Simulation summary

compound  space group  system  theory  result
BaTm2Se4  Pnma  -  r2SCAN+rVV10  cutoff MFP giving half of the total lattice thermal conductivity at 300 K by the BTE with the r2SCAN meta-GGA 28.2 nm; lattice contribution to the thermal conductivity at 300 K (directional average, single isotope per element, r2SCAN + BTE) 2.59 W/(m·K); four-phonon scattering fraction for heat-carrying modes at 300 K from the Boltzmann transport equation with r2SCAN 5 %; maximum directional lattice thermal conductivity at 300 K from the Boltzmann transport equation with r2SCAN 3.91 W/(m·K)
RbMg2BiTe  I4mm, No. 107  temperature: 300  r2SCAN+rVV10  cutoff MFP giving half of the total lattice thermal conductivity at 300 K by the BTE with the r2SCAN meta-GGA 16.6 nm